When SbTeSe4 (P2/m) is calculated with r2SCAN+rVV10, for the best-conducting or the mean polarisation, the photon energy at which transitions between bands give an ε2 of 1 for the best-conducting or the mean polarisation is 0.41 eV.